Simulation summary

indium replacing germanium at the interface between NiGe(212) and Ge(001), 1.55 × 10¹⁴ atoms per square centimeter | r2SCAN (remark: the contact is strongly strained; an idealized interface; this method failed its lab check) | interface segregation energy E_seg with respect to bulk Ge: -0.87 eV | E_seg (relative to bulk NiGe): -0.48 eV | partitioning energy (bulk NiGe minus bulk Ge): -0.39 eV
(001)-oriented C28H28Cu2I2N6S2 surface (P-1, #2), top layer H (out of HS), then C, H, half a plane of H, C (out of CH2) and NI, from the bulk band edges | HSE06 | surface electron affinity: 3.19 eV
Mo3Ru4Al (Cmmm, #65), constrained to the Ta3Ru4Al lattice | AM05 | DOS near E_F (about ±0.2 eV): 1.054 states/eV per atom
Ca2ScTaO6 (P21/c) | r2SCAN | clamped-ion dielectric permittivity ε(∞): 4.30 | phonon contribution to the static permittivity: 25.7 | refractive index n: 2.07 | birefringence: 0.018 | sub-bandgap reflectance: 0.122 | electronic contribution to the polarizability: 15.2 Å³ per formula unit